r2SCAN meta-GGA run on Ac1 Li1 O1 Te1 (P4/nmm) finished: Li-site V_zz = -0.014 ×10²¹ V/m², asymmetry parameter of the electric field gradient at Li = 0.00, magnitude of e²qQ/h at the Li site = 0.014 MHz, highest NQR transition frequency for Li = 0.007 MHz, Ac-site V_zz = 25.9 ×10²¹ V/m², asymmetry parameter of the electric field gradient at Ac = 0.00
r2SCAN meta-GGA run on Al1 Cs2 H6 Li1 (P3̄m1) finished: Cs-site V_zz = 4.13 ×10²¹ V/m², asymmetry parameter of the electric field gradient at Cs = 0.00, magnitude of e²qQ/h at the Cs site = 0.343 MHz, highest NQR transition frequency for Cs = 0.073 MHz, Li-site V_zz = 0.00 ×10²¹ V/m², Al-site V_zz = -0.72 ×10²¹ V/m²
r2SCAN+rVV10 run on C₁₄H₁₈F₆N₂O₂ (P1̄) finished: O-site V_zz = -14.8 ×10²¹ V/m², asymmetry parameter of the electric field gradient at O = 0.24, magnitude of e²qQ/h at the O site = 9.16 MHz, highest NQR transition frequency for O = 2.72 MHz, N-site V_zz = -7.75 ×10²¹ V/m², asymmetry parameter of the electric field gradient at N = 0.10
r2SCAN meta-GGA run on CaAu4In (Cmmm) finished: Ca-site V_zz = -0.67 ×10²¹ V/m², asymmetry parameter of the electric field gradient at Ca = 0.18, magnitude of e²qQ/h at the Ca site = 0.658 MHz, highest NQR transition frequency for Ca = 0.141 MHz, In-site V_zz = 0.89 ×10²¹ V/m², asymmetry parameter of the electric field gradient at In = 0.57
r2SCAN meta-GGA run on Al2 Au1 Fe1 Ir2 Ti2 (P4̄m2) finished: Ti-site V_zz = -0.25 ×10²¹ V/m², asymmetry parameter of the electric field gradient at Ti = 0.99, magnitude of e²qQ/h at the Ti site = 1.46 MHz, highest NQR transition frequency for Ti = 0.281 MHz, Fe-site V_zz = 0.75 ×10²¹ V/m², asymmetry parameter of the electric field gradient at Fe = 0.00
r2SCAN meta-GGA run on P1 Rh2 Sr2 (C2/c) finished: Sr-site V_zz = 10.1 ×10²¹ V/m², asymmetry parameter of the electric field gradient at Sr = 0.92, magnitude of e²qQ/h at the Sr site = 74.8 MHz, highest NQR transition frequency for Sr = 11.6 MHz, Rh-site V_zz = -11.3 ×10²¹ V/m², asymmetry parameter of the electric field gradient at Rh = 0.81
r2SCAN meta-GGA run on Gd4 Ir1 Mg1 (F4̄3m) finished: Mg-site V_zz = 0.49 ×10²¹ V/m², asymmetry parameter of the electric field gradient at Mg = 0.11, magnitude of e²qQ/h at the Mg site = 2.36 MHz, highest NQR transition frequency for Mg = 0.706 MHz
r2SCAN meta-GGA run on Ba2 Ca3 Pt4 (P2₁/c) finished: Ba-site V_zz = -4.15 ×10²¹ V/m², asymmetry parameter of the electric field gradient at Ba = 0.37, magnitude of e²qQ/h at the Ba site = 23.7 MHz, highest NQR transition frequency for Ba = 12.1 MHz